Within r2SCAN+U, MoSrSbO6 (P-31c, No. 163) is found to have an elastic stiffness constant C11 of 227 GPa, an elastic stiffness constant C12 of 126 GPa, an elastic stiffness constant C13 of 49.8 GPa, an elastic stiffness constant C33 of 95.4 GPa, an elastic stiffness constant C44 of 34.6 GPa and an elastic stiffness constant C15 of 16.3 GPa.
Within r2SCAN+rVV10, C7H20ClO2PSi2 (P-1, No. 2) is found to have an elastic stiffness constant C45 of 0.1 GPa, an elastic stiffness constant C46 of -0.3 GPa and an elastic stiffness constant C56 of -1.3 GPa.
Within r2SCAN, Sc6Se5 (C2/m, No. 12) is found to have an elastic stiffness constant C44 of 49.1 GPa, an elastic stiffness constant C55 of 55.0 GPa, an elastic stiffness constant C66 of 35.3 GPa, an elastic stiffness constant C15 of -22.3 GPa, an elastic stiffness constant C25 of 16.5 GPa and an elastic stiffness constant C35 of -1.8 GPa.
Within r2SCAN+rVV10, Rb2(C6HO4Cl2)2(C6H2O4Cl2)·6H2O (P-1, No. 2) is found to have an elastic stiffness constant C44 of 7.0 GPa, an elastic stiffness constant C55 of 8.2 GPa, an elastic stiffness constant C66 of 16.8 GPa, an elastic stiffness constant C14 of -0.6 GPa, an elastic stiffness constant C15 of 9.5 GPa and an elastic stiffness constant C16 of -1.9 GPa.